Calculated properties

Calculations on the magnesium rhodium phosphide Mg3Rh5P2 (P4/mbm) with DFT (r2SCAN) yield an imaginary part of the dielectric constant due to interband transitions at 0.5 eV of 49, an imaginary part of the dielectric constant due to interband transitions at 0.75 eV of 34, an imaginary part of the dielectric constant due to interband transitions at 1 eV of 34, an imaginary part of the dielectric constant due to interband transitions at 1.25 eV of 27, an imaginary part of the dielectric constant due to interband transitions at 1.5 eV of 21 and an imaginary part of the dielectric constant due to interband transitions at 2 eV of 14.
With DFT (r2SCAN), we obtain for Pd3NiZrHf2As4 (Pm) a B0 of 138 GPa.
With HSE06+SOC, we obtain for Cu3AsSe2S2 (C2) an intrinsic charge-carrier density (ni, 300 K) of 1.5e+17 cm⁻³, an intrinsic charge-carrier density (ni, 600 K) of 4.9e+18 cm⁻³ and an intrinsic charge-carrier density (ni, 900 K) of 2.3e+19 cm⁻³.
Calculations on the sodium chromium fluoride NaCrF6 (Pnma) with r2SCAN+U yield a CBM effective mass of 9.80 m0.
With r2SCAN+U shifted to the HSE06 gap, we obtain for U3Cs4Si4O17 (Cm) a computed absorption onset relative to the band gap of 0.26 eV, an energy at which direct absorption first reaches 10 per micrometre of 5.44 eV, a direct contribution to the absorption coefficient at 589 nm of 0.00 per μm and a theoretical maximum power conversion efficiency of a 0.5 μm thick solar cell from direct absorption of 9.5 %.
Calculations on the rubidium copper iodide RbCu2I3 (Cmcm) with DFT (r2SCAN) yield a ΔEf of -0.7 eV atom⁻¹.
Calculations on BaTe3O8 (P42/m) (gap: G0W0) with the Bethe-Salpeter equation (on r2SCAN's bands, from G0W0's gap) yield a computed excitation energy of the lowest bright exciton (using the G0W0 quasiparticle gap) of 4.23 eV.
Calculations on HfTi2Ni2Pd2As4 (Pm) with DFT (r2SCAN) yield an elastic stiffness C44 of 68.6 GPa, an elastic stiffness C55 of 64.4 GPa, an elastic stiffness C66 of 72.5 GPa, an elastic stiffness C15 of -1.7 GPa, an elastic stiffness C25 of 1.5 GPa and an elastic stiffness C35 of -8.6 GPa.
With r2SCAN+rVV10, we obtain for the niobium tungsten molybdenum sulfide NbW2MoS8 (Pmm2) an average Bader volume per Nb atom of 11.8 Å^3, an average Bader volume per W atom of 13.0 Å^3, an average Bader volume per Mo atom of 12.6 Å^3 and an average Bader volume per S atom of 21.3 Å^3.
Calculations on the titanium niobium carbide Ti4NbC4 (I4/m) with DFT (r2SCAN) yield a ρa(300 K) of 28 micro-ohm cm and a ρc(300 K) of 45 micro-ohm cm.
Calculations on ZrO2 (Pca21) with DFT (r2SCAN) yield a slope of Eg(T) at 300 K from lattice expansion alone of -0.03 meV/K, a zero-point lattice expansion (ZPLE) contribution to the band gap ZPR of -14 meV and a band gap shift at 300 K due to zero-point and thermal lattice expansion of -18 meV.
Calculations on InTlLaAsSe4 (P2/m) with DFT (r2SCAN) yield a crystal density of 6.083 g/cm³, a mean nearest-neighbor separation of 2.930 angstrom, a length of lattice vector a of 7.289 angstrom, a lattice parameter b of 4.185 angstrom, a cell parameter along the c axis of 7.974 angstrom and a lattice angle β of the conventional cell of 107.7 deg.